First-principles data

formula  space group  system  functional  remark  result
Ni7Sc2O10  P-1  -  r2SCAN+U  -  bulk modulus 179 GPa
CrPt  Pmma  -2% isotropic strain within the (001) plane  PBEsol+DMFT  -  largest lasting moment of a d shell in the paramagnet 3.182 μB; largest instantaneous moment of a d shell 3.523 μB
Ge–Si0.71875Ge0.21875Sn0.0625 heterointerface, strained to Si0.25Ge0.75 (001)  -  -  HSE06+SOC  -  electron barrier from the first layer into the second -0.406 eV; hole barrier from the first layer into the second 0.495 eV; calculated first layer's gap 0.704 eV; calculated second layer's gap 0.793 eV
Re/ZnS(001)  -  -  r2SCAN  -  interface energy 1.68 J/m²
Sc2ZrNi9  P6_3/mmc  -  r2SCAN  -  plasma frequency 2.85 eV; rms Fermi velocity 2.19 ×10⁵ m/s; resistivity times mean free path 14.6 ×10⁻¹⁶ Ω m²; lowest plasma frequency 2.80 eV; highest plasma frequency 2.94 eV; resistivity times mean free path along best axis 13.6 ×10⁻¹⁶ Ω m²
KNaO6At2  R3  -  r2SCAN  -  energy of formation -1.03 eV per atom
In2BP3  I-4m2  [001] axis strained uniaxially by +3%  SOGGA  -  energy relative to the unstrained cell 6.147 meV/atom; uniaxial stress, positive in tension 3.457 GPa
MnInCr4S8  F-43m  at T = 600 K  r2SCAN  -  frequency below which heat is carried in 100 nm grains (50%) 65 cm-1; frequency below which heat is carried in 100 nm grains (90%) 177 cm-1
CuUBr6  C2  -  r2SCAN+rVV10  -  effective density of valence states at 300 K 4.8e+20 per cm³; distance to the next valence band of its spin 0.35 eV; distance to the valence top of the other spin 0.05 eV
La3Mg2Au2Si4  Immm  -  r2SCAN  -  reflectance (450 nm) 49 %; reflectance (550 nm) 51 %; reflectance (633 nm) 50 %; reflectance (650 nm) 50 %
BaSr2GaO4F  I4/mcm  oxygen-site vacancy  r2SCAN with HSE06 band edges  further charges may be stable  emission width at 300 K (electron capture at charge +1) 0.65 eV
Ca2PtP  Amm2  -  r2SCAN  -  plasma frequency 2.77 eV; rms Fermi velocity 3.40 ×10⁵ m/s; resistivity times mean free path 24.2 ×10⁻¹⁶ Ω m²; lowest plasma frequency 2.25 eV; highest plasma frequency 3.34 eV; resistivity times mean free path along best axis 20.7 ×10⁻¹⁶ Ω m²